According to r²SCAN+SOC, Ga3PtZr4 (space group Pmm2, orthorhombic) has a DOS within ~0.4 eV of EF of 0.619 states/eV per atom.